Calculated properties

- CeCl8Na2Sc [P2/m, monoclinic]: r2SCAN+U magnetic moment on the cerium atom 0.99 μ_B
- BRh$_{3}$U [Pm$\bar{3}$m, no. 221]: GGA-PBEsol current-weighted average electron MFP ⟨ℓ⟩ at 300 K 37 nm, spin polarisation of the current towards the majority spin -48 %
- BiNa$_{3}$Pm$_{2}$Te$_{6}$ [C2/m, no. 12]: r2SCAN+rVV10 energy spacing of the two uppermost valence bands 0.00 eV
- Br$_{15}$PtZr$_{6}$ [Im$\bar{3}$m, no. 229]: r2SCAN+rVV10 imaginary part of the dielectric constant due to interband transitions at 0.5 eV 2.2, imaginary part of the dielectric constant due to interband transitions at 0.75 eV 0.38, imaginary part of the dielectric constant due to interband transitions at 1 eV 0.02, imaginary part of the dielectric constant due to interband transitions at 1.25 eV 0.11, imaginary part of the dielectric constant due to interband transitions at 1.5 eV 2.2, imaginary part of the dielectric constant due to interband transitions at 2 eV 3.8
- Cl$_{6}$K$_{2}$RbSc [R$\bar{3}$, no. 148], uniaxial strain ε = +0.5% along [11$\bar{2}$0]: r2SCAN+D3(BJ) V/N 31 Å^3/atom
- Bi$_{15}$Nd$_{32}$RhSb$_{16}$ [Pm$\bar{3}$m, no. 221]: r²SCAN formation energy per atom -1.3 eV/atom
- H$_{9}$NO$_{8}$P$_{2}$ [P2$_{1}$/c, no. 14]: r2SCAN+rVV10 2p orbital population per O atom (occupied states) 5.0, centroid of the occupied O 2p PDOS (E$_{VBM}$ = 0) -2.74 eV
- Al$_{6}$CuLa$_{2}$Si$_{4}$ [R$\bar{3}$m, no. 166]: r²SCAN orbital-resolved DOS at E$_{F}$ for La 5d (eV⁻¹ per La atom) 0.60, orbital-resolved DOS at E$_{F}$ for La 4f (eV⁻¹ per La atom) 0.069, orbital-resolved DOS at E$_{F}$ for Cu 3d (eV⁻¹ per Cu atom) 0.024, orbital-resolved DOS at E$_{F}$ for Al 3p (eV⁻¹ per Al atom) 0.11, orbital-resolved DOS at E$_{F}$ for Si 3p (eV⁻¹ per Si atom) 0.13